Calculated properties

Cs2Hf3Ge3WO16 in Cm, #8
functional: r²SCANh
magnetic moment: 0.00 μB per formula unit

anatase IrO2
functional: r2SCAN meta-GGA
magnetic moment: 0.2 μB per formula unit

TlPb2Br5 in I4/mcm, #140
functional: r²SCAN+rVV10
magnetic moment: 0.00 μB per formula unit

Mn3Sn in P63/mmc
functional: GGA-PBE
remark: other calculations of this phase find no net moment
magnetic moment: 5.04 μB per formula unit

SrMnZnP in P4/nmm, #129
functional: EV93
remark: other calculations of this phase find no net moment
magnetic moment: 1.62 μB per formula unit

Tl2Ca8O9 in R-3m, #166
functional: r2SCAN meta-GGA
magnetic moment: 0.00 μB per formula unit

NaLa4NiO8 in C2/m, #12
functional: r²SCAN+U
magnetic moment: 0.00 μB per formula unit

Ag2InAlO4 in P-3m1, #164
functional: r2SCAN meta-GGA
magnetic moment: 0.00 μB per formula unit

NbSiSe in P4/nmm, #129
functional: r²SCAN+rVV10
magnetic moment: 0.00 μB per formula unit

FeCoO2 in P-3m1, #164
functional: GGA-PBEsol
remark: another spin order may be lower
magnetic moment: 6.81 μB per formula unit

Sr2CoRuO6 in C2/m
functional: r²SCAN+rVV10
magnetic moment: 0.00 μB per formula unit

β-FeB
functional: r2SCAN meta-GGA
magnetic moment: 0.00 μB per formula unit

CuSbP2Te6 in R-3, #148
functional: r²SCAN+rVV10
magnetic moment: 0.00 μB per formula unit

GdRu12C6 in R-3m
functional: PBE+U
remark: another spin order may be lower
magnetic moment: 7.01 μB per formula unit

Li2TaO3 in Ama2, #40
functional: r2SCAN meta-GGA
magnetic moment: 0.00 μB per formula unit

CdCr2SeS3 in Imm2, #44
functional: HSE06 hybrid DFT
magnetic moment: 6.00 μB per formula unit

Li3PbBi3ZnCl16 in P-4, #81
functional: r2SCAN meta-GGA
magnetic moment: 0.00 μB per formula unit

Co2PtNi2Al5 in I4mm, #107
functional: GGA-PBEsol
magnetic moment: 0.15 μB per formula unit

D03 LaMg3
functional: r2SCAN meta-GGA
magnetic moment: 0.00 μB per formula unit

Sr2ReRhO6 in R-3, #148
functional: GGA-PBEsol
remark: another spin order may be lower
magnetic moment: 0.70 μB per formula unit

ZrNb3Fe6Ga2 in P3m1, #156
functional: r2SCAN meta-GGA
magnetic moment: 0.10 μB per formula unit

Y3BiTe6 in Pm, #6
functional: GGA-PBE
magnetic moment: 0.00 μB per formula unit

Mn4Ir2Rh4Pt2AlGa3 in Fmm2, #42
functional: GGA-PBEsol
remark: another spin order may be lower
magnetic moment: 17.81 μB per formula unit

VW2MoSe8 in P-6m2
functional: PBE+D3(BJ)
remark: another spin order may be lower
magnetic moment: 0.85 μB per formula unit

NiPd4In in Cmmm
functional: PBEsol+SOC
remark: another spin order may be lower
magnetic moment: 0.71 μB per formula unit

CdV3PbO9 in Cc, #9
functional: PBE+U
remark: another spin order may be lower
magnetic moment: 0.99 μB per formula unit

Fe3Ni3AlSb in Amm2, #38
functional: r2SCAN meta-GGA
remark: another spin order may be lower
magnetic moment: 8.17 μB per formula unit

C14 ZrFe2 in P6_3/mmc, #194
functional: r2SCAN meta-GGA
magnetic moment: 3.65 μB per formula unit

NaAg2CrBr6 in R3, #146
functional: r²SCAN+U+rVV10
magnetic moment: 3.0 μB per formula unit

GdRe4GeB in Cmmm, #65
functional: r2SCAN meta-GGA
magnetic moment: 0.01 μB per formula unit

TmPd5In3 in P3m1, #156
functional: GGA-PBE
remark: 4f moments left out
magnetic moment: 0.00 μB per formula unit

Pb4La2SnTe9 in C2/m, #12
functional: r²SCAN+rVV10
magnetic moment: 0.00 μB per formula unit